1. ScS<sub>2</sub> in C2/m: DFT-PBEsol highest zone-centre vibration of the computed cell 515.7 cm⁻¹
2. AgAlSeSO<sub>8</sub> in Cm: DFT-PBEsol highest zone-centre vibration of the computed cell 1178 cm⁻¹
3. InBiS2 in C2/m, at 8 GPa: SevenNet-l3i5 (machine-learned potential) highest zone-centre vibration of the computed cell 347.4 cm⁻¹
4. Hf<sub>3</sub>In in Fmmm: PET-OMAD-S (machine-learned potential) highest zone-centre vibration of the computed cell 160.2 cm⁻¹
5. Cs<sub>2</sub>Sn<sub>2</sub>Br<sub>3</sub>Cl<sub>2</sub>I in Amm2: DFT (LDA) highest zone-centre vibration of the computed cell 150.1 cm⁻¹
6. Pb<sub>4</sub>S<sub>3</sub>Te in Cmmm: DFT-HSE06 highest zone-centre vibration of the computed cell 204.7 cm⁻¹
7. Ti4CoIrAl4 in P-1: DFT-r2SCAN (remark: doubtful: the cells may be in different spin or electronic states, so their differences needn't come from the stated change) highest zone-centre vibration of the computed cell 372.1 cm⁻¹, energy of mixing from Ti2CoAl2 and Ti2IrAl2 in the C2/m structure -26.44 meV/atom
8. Zn<sub>2</sub>AlIn<sub>3</sub>O<sub>8</sub> in R-3m: DFT-r2SCAN highest zone-centre vibration of the computed cell 635.6 cm⁻¹, energy of mixing from ZnAl2O4 and ZnIn2O4 in the Fd-3m structure 53.41 meV/atom
9. W<sub>4</sub>B<sub>3</sub>C<sub>3</sub> in Amm2, 1 + 1 superlattice: PET-OMat-S (machine-learned potential) highest zone-centre vibration of the computed cell 1663 cm⁻¹
10. As4SOSe4 in Cm: MACE-MPA-0+D3(BJ) (machine-learned potential) highest zone-centre vibration of the computed cell 547.4 cm⁻¹
11. InCdBiBr5Cl in P1: DFT-HSE06 highest zone-centre vibration of the computed cell 190.7 cm⁻¹, energy of mixing from InCdBiCl6 and InCdBiBr6 in the P312 structure 0.695 meV/atom
12. ZnHgSe<sub>2</sub> in Cmmm: DFT (LDA) highest zone-centre vibration of the computed cell 228.7 cm⁻¹, energy of mixing from HgSe and ZnSe in the P42/mnm structure 15.29 meV/atom
13. MgY<sub>2</sub>Ni in Cmmm: MACE-MPA-0 (machine-learned potential) highest zone-centre vibration of the computed cell 201.9 cm⁻¹
14. TiCrN<sub>2</sub> in P4/mmm: DFT-r2SCAN (remark: doubtful) highest zone-centre vibration of the computed cell 567.4 cm⁻¹, largest spin moment on one atom 2.317 μB
15. Rb3KSeTe in R3m: DFT-r2SCAN highest zone-centre vibration of the computed cell 112.4 cm⁻¹, energy of mixing from Rb4SeTe and K4SeTe in the R-3m structure 10.60 meV/atom
16. Be6S5O in P31m: DFT-HSE06 highest zone-centre vibration of the computed cell 683.0 cm⁻¹, energy of mixing from BeO and BeS in the P63mc structure 104.4 meV/atom